Computed values

r2SCAN+rVV10 gives Y$_6$Te$_3$Se$_2$S (C2/m) a plasma frequency of 2.54 eV, a v$_F$,rms of 4.56 ×10⁵ m/s, an electrical resistivity times electron MFP of 37.8 ×10⁻¹⁶ Ω m², a ħω_p,min of 1.35 eV, a maximum plasma frequency of 3.12 eV and a figure of merit ρλ along the optimal transport axis of 26.3 ×10⁻¹⁶ Ω m².
DFT (r2SCAN) predicts that ZrSi$_2$ (zirconium disilicide) (Fddd) has a plasma frequency of 5.58 eV, a v$_F$,rms of 7.93 ×10⁵ m/s, an electrical resistivity times electron MFP of 13.1 ×10⁻¹⁶ Ω m², a ħω_p,min of 5.29 eV, a maximum plasma frequency of 5.87 eV and a figure of merit ρλ along the optimal transport axis of 11.3 ×10⁻¹⁶ Ω m².
DFT (r2SCAN) predicts that Cu$_2$TiP$_2$ (P6$_3$/mmc) has a plasma frequency of 1.88 eV, a v$_F$,rms of 2.26 ×10⁵ m/s, an electrical resistivity times electron MFP of 33.3 ×10⁻¹⁶ Ω m², a ħω_p,min of 1.55 eV, a maximum plasma frequency of 2.03 eV and a figure of merit ρλ along the optimal transport axis of 27.3 ×10⁻¹⁶ Ω m².
DFT (r2SCAN) gives Sc$_8$N$_5$ (R$\bar{3}$m) a plasma frequency of 3.03 eV, a v$_F$,rms of 3.23 ×10⁵ m/s, an electrical resistivity times electron MFP of 18.7 ×10⁻¹⁶ Ω m², a ħω_p,min of 1.11 eV, a maximum plasma frequency of 3.62 eV and a figure of merit ρλ along the optimal transport axis of 13.0 ×10⁻¹⁶ Ω m².
DFT (r2SCAN) gives FeMg$_2$B$_6$ (Pbam) a plasma frequency of 2.56 eV, a v$_F$,rms of 3.35 ×10⁵ m/s, an electrical resistivity times electron MFP of 26.3 ×10⁻¹⁶ Ω m², a ħω_p,min of 1.18 eV, a maximum plasma frequency of 4.00 eV and a figure of merit ρλ along the optimal transport axis of 11.1 ×10⁻¹⁶ Ω m².
DFT (r2SCAN) predicts that Mo$_3$V$_3$Nb$_2$ (Immm) has a plasma frequency of 6.37 eV, a v$_F$,rms of 5.21 ×10⁵ m/s, an electrical resistivity times electron MFP of 6.83 ×10⁻¹⁶ Ω m², a ħω_p,min of 5.14 eV, a maximum plasma frequency of 7.32 eV and a figure of merit ρλ along the optimal transport axis of 5.41 ×10⁻¹⁶ Ω m².
DFT (r2SCAN) predicts that Al$_2$ZnTi (P4/mmm) has a plasma frequency of 5.14 eV, a v$_F$,rms of 7.17 ×10⁵ m/s, an electrical resistivity times electron MFP of 14.3 ×10⁻¹⁶ Ω m², a ħω_p,min of 5.01 eV, a maximum plasma frequency of 5.39 eV and a figure of merit ρλ along the optimal transport axis of 13.1 ×10⁻¹⁶ Ω m².
DFT (r2SCAN) gives Ru$_5$TiSc$_2$Si$_2$ (P4/mbm) a plasma frequency of 3.30 eV, a v$_F$,rms of 2.87 ×10⁵ m/s, an electrical resistivity times electron MFP of 14.1 ×10⁻¹⁶ Ω m², a ħω_p,min of 2.78 eV, a maximum plasma frequency of 4.15 eV and a figure of merit ρλ along the optimal transport axis of 9.29 ×10⁻¹⁶ Ω m².
DFT (r2SCAN) gives Ca2HfNbN4 (P2/m) a plasma frequency of 4.13 eV, a v$_F$,rms of 6.07 ×10⁵ m/s, an electrical resistivity times electron MFP of 18.1 ×10⁻¹⁶ Ω m², a ħω_p,min of 3.68 eV, a maximum plasma frequency of 4.59 eV and a figure of merit ρλ along the optimal transport axis of 14.9 ×10⁻¹⁶ Ω m².
DFT (r2SCAN) predicts that PdZrMg$_2$ (F$\bar{4}$3m) has a plasma frequency of 1.11 eV, a v$_F$,rms of 2.49 ×10⁵ m/s and an electrical resistivity times electron MFP of 128 ×10⁻¹⁶ Ω m².
DFT (r2SCAN) gives Ag$_2$CuMg$_3$ (P4/mmm) a plasma frequency of 8.18 eV, a v$_F$,rms of 12.6 ×10⁵ m/s, an electrical resistivity times electron MFP of 9.59 ×10⁻¹⁶ Ω m², a ħω_p,min of 8.14 eV, a maximum plasma frequency of 8.20 eV and a figure of merit ρλ along the optimal transport axis of 9.32 ×10⁻¹⁶ Ω m².
DFT (r2SCAN) gives Ba2Ca3Si7 (P-62m) a plasma frequency of 2.35 eV, a v$_F$,rms of 4.74 ×10⁵ m/s, an electrical resistivity times electron MFP of 43.7 ×10⁻¹⁶ Ω m², a ħω_p,min of 0.98 eV, a maximum plasma frequency of 3.83 eV and a figure of merit ρλ along the optimal transport axis of 17.1 ×10⁻¹⁶ Ω m².
DFT (r2SCAN) gives Rh$_4$MgSr$_2$As$_3$ (P$\bar{4}$m2) a plasma frequency of 3.26 eV, a v$_F$,rms of 3.50 ×10⁵ m/s, an electrical resistivity times electron MFP of 19.6 ×10⁻¹⁶ Ω m², a ħω_p,min of 3.17 eV, a maximum plasma frequency of 3.30 eV and a figure of merit ρλ along the optimal transport axis of 19.0 ×10⁻¹⁶ Ω m².
DFT (r2SCAN) gives CaPd5Bi2 (I4/mmm) a plasma frequency of 3.61 eV, a v$_F$,rms of 4.61 ×10⁵ m/s, an electrical resistivity times electron MFP of 19.1 ×10⁻¹⁶ Ω m², a ħω_p,min of 3.59 eV, a maximum plasma frequency of 3.62 eV and a figure of merit ρλ along the optimal transport axis of 17.3 ×10⁻¹⁶ Ω m².
DFT (r2SCAN) gives Sr2IrPd3Ge4 (P-4m2) a plasma frequency of 4.59 eV, a v$_F$,rms of 5.89 ×10⁵ m/s, an electrical resistivity times electron MFP of 14.3 ×10⁻¹⁶ Ω m², a ħω_p,min of 2.31 eV, a maximum plasma frequency of 5.38 eV and a figure of merit ρλ along the optimal transport axis of 10.3 ×10⁻¹⁶ Ω m².
DFT (r2SCAN) predicts that RuNb$_2$Zr$_2$ (I4/mmm) has a plasma frequency of 4.65 eV, a v$_F$,rms of 4.09 ×10⁵ m/s, an electrical resistivity times electron MFP of 9.87 ×10⁻¹⁶ Ω m², a ħω_p,min of 2.53 eV, a maximum plasma frequency of 5.40 eV and a figure of merit ρλ along the optimal transport axis of 7.44 ×10⁻¹⁶ Ω m².
DFT (r2SCAN) gives PtCu2 (I41/amd) a plasma frequency of 4.86 eV, a v$_F$,rms of 4.40 ×10⁵ m/s, an electrical resistivity times electron MFP of 12.0 ×10⁻¹⁶ Ω m², a ħω_p,min of 4.07 eV, a maximum plasma frequency of 5.21 eV and a figure of merit ρλ along the optimal transport axis of 10.6 ×10⁻¹⁶ Ω m².
DFT (r2SCAN) predicts that Ti$_5$S$_2$ (C2/c) has a plasma frequency of 2.06 eV, a v$_F$,rms of 1.79 ×10⁵ m/s, an electrical resistivity times electron MFP of 22.6 ×10⁻¹⁶ Ω m², a ħω_p,min of 1.58 eV, a maximum plasma frequency of 2.42 eV and a figure of merit ρλ along the optimal transport axis of 16.8 ×10⁻¹⁶ Ω m².
DFT (r2SCAN) gives Cu$_2$ZrHfGe$_4$ (P4mm) a plasma frequency of 4.60 eV, a v$_F$,rms of 5.89 ×10⁵ m/s, an electrical resistivity times electron MFP of 14.6 ×10⁻¹⁶ Ω m², a ħω_p,min of 3.65 eV, a maximum plasma frequency of 5.01 eV and a figure of merit ρλ along the optimal transport axis of 12.6 ×10⁻¹⁶ Ω m².
DFT (r2SCAN) gives AuTa$_2$C (R$\bar{3}$m) a plasma frequency of 5.63 eV, a v$_F$,rms of 6.19 ×10⁵ m/s, an electrical resistivity times electron MFP of 10.1 ×10⁻¹⁶ Ω m², a ħω_p,min of 4.36 eV, a maximum plasma frequency of 6.16 eV and a figure of merit ρλ along the optimal transport axis of 8.31 ×10⁻¹⁶ Ω m².
DFT (r2SCAN) gives Al$_4$AuNi$_5$ (P4/mmm) a plasma frequency of 5.99 eV, a v$_F$,rms of 6.17 ×10⁵ m/s, an electrical resistivity times electron MFP of 8.73 ×10⁻¹⁶ Ω m², a ħω_p,min of 5.62 eV, a maximum plasma frequency of 6.17 eV and a figure of merit ρλ along the optimal transport axis of 8.20 ×10⁻¹⁶ Ω m².
DFT (r2SCAN) gives Fe$_{10}$LaSi$_2$ (Immm) a plasma frequency of 3.28 eV, a v$_F$,rms of 3.13 ×10⁵ m/s, an electrical resistivity times electron MFP of 17.9 ×10⁻¹⁶ Ω m², a ħω_p,min of 2.94 eV, a maximum plasma frequency of 3.59 eV and a figure of merit ρλ along the optimal transport axis of 15.9 ×10⁻¹⁶ Ω m².
DFT (r2SCAN) predicts that Sn$_4$InMg$_4$ (I4/m) has a plasma frequency of 6.56 eV, a v$_F$,rms of 9.44 ×10⁵ m/s, an electrical resistivity times electron MFP of 11.5 ×10⁻¹⁶ Ω m², a ħω_p,min of 6.07 eV, a maximum plasma frequency of 7.45 eV and a figure of merit ρλ along the optimal transport axis of 9.31 ×10⁻¹⁶ Ω m².
DFT (r2SCAN) predicts that ZnPtRhY (F$\bar{4}$3m) has a plasma frequency of 4.72 eV, a v$_F$,rms of 4.86 ×10⁵ m/s and an electrical resistivity times electron MFP of 13.1 ×10⁻¹⁶ Ω m².